Simulation summary

Calculations on a silicon substitutional on aluminum (SiAl) in wurtzite AlSb (#186) with r2SCAN+rVV10 with HSE06 band edges yield a donor level (0/+1) above Ev of 1.29 eV, a donor level (0/+1) below Ec of 0.35 eV, an acceptor level (-1/0) above Ev of 1.31 eV and an acceptor level (-1/0) below Ec of 0.32 eV. Calculations on As on N's site next to As on N's site in wurtzite GaN (P63mc) with hybrid DFT (HSE06) yield a double donor level (+1/+2) above Ev of 1.13 eV, a double donor level (+1/+2) below Ec of 2.06 eV, a donor level (0/+1) above Ev of 1.25 eV and a donor level (0/+1) below Ec of 1.95 eV. With r2SCAN with HSE06 band edges, we obtain for a nickel substitutional on bismuth (NiBi) in Ba2Bi2O5 (#14) a double acceptor level (-2/-1) above Ev of 2.57 eV and a double acceptor level (-2/-1) below Ec of 0.37 eV. With r2SCAN with HSE06 band edges, we obtain for a magnesium substitutional on copper (MgCu) in LaCuOS (#129) (remark: further charges may be stable) a transition level (-1/+1) above Ev of 2.51 eV and a transition level (-1/+1) below Ec of 0.39 eV. Calculations on Al on Mg's site in Mg4ZrN4 (P-1) (site 2i at 0.26 0.74 0.5) with hybrid DFT (HSE06) yield a donor level (0/+1) above Ev of 2.38 eV and a donor level (0/+1) below Ec of 0.03 eV. With r2SCAN+rVV10 with HSE06 band edges, we obtain for Li on Mg's site in Mg2Al2S5 (P-3m1) an acceptor level (-1/0) above Ev of 0.68 eV and an acceptor level (-1/0) below Ec of 2.26 eV. Calculations on a lithium substitutional on calcium (LiCa) in Ca5Bi3F (#140) (16l Wyckoff site, x = 0.15, y = 0.65, z = 0.14) with r2SCAN+rVV10 with HSE06 band edges yield an acceptor level (-1/0) above Ev of 0.01 eV and an acceptor level (-1/0) below Ec of 0.42 eV. Calculations on an oxygen substitutional on arsenic (OAs) in Sr2MgAs2 (#36) (Wyck. 4a, frac. coords. 0 0.17 0.73) with r2SCAN+rVV10 with HSE06 band edges yield a donor level (0/+1) above Ev of 1.35 eV, a donor level (0/+1) below Ec of 0.50 eV, an acceptor level (-1/0) above Ev of 1.76 eV and an acceptor level (-1/0) below Ec of 0.09 eV. With r2SCAN+rVV10 with HSE06 band edges, we obtain for a cesium vacancy (VCs) in C6H4CsNO3 (#14) (remark: further charges may be stable) an acceptor level (-1/0) above Ev of 1.36 eV and an acceptor level (-1/0) below Ec of 2.42 eV. Calculations on a zinc substitutional on zirconium (ZnZr) in m-ZrO2 with hybrid DFT (HSE06) yield a transition level (-2/0) above Ev of 1.38 eV and a transition level (-2/0) below Ec of 3.87 eV. With hybrid DFT (HSE06), we obtain for an iron substitutional on tungsten (FeW) in 2H-WS2 (#194) (remark: further charges may be stable) a donor level (0/+1) above Ev of 0.02 eV and a donor level (0/+1) below Ec of 1.56 eV. Calculations on a nitrogen-on-silicon antisite (NSi) in Si2(CN2)N2 (#41) with r2SCAN with HSE06 band edges yield a donor level (0/+1) above Ev of 1.60 eV, a donor level (0/+1) below Ec of 4.17 eV, an acceptor level (-1/0) above Ev of 2.44 eV, an acceptor level (-1/0) below Ec of 3.33 eV, a double acceptor level (-2/-1) above Ev of 3.11 eV and a double acceptor level (-2/-1) below Ec of 2.66 eV.